Computed values

CaYInBr6 (P-31c, trigonal) | r2SCAN+rVV10 | Bader volume averaged over Ca sites: 13.7 Å3 | Bader volume averaged over Y sites: 14.8 Å3 | Bader volume averaged over In sites: 31.7 Å3 | Bader volume averaged over Br sites: 41.9 Å3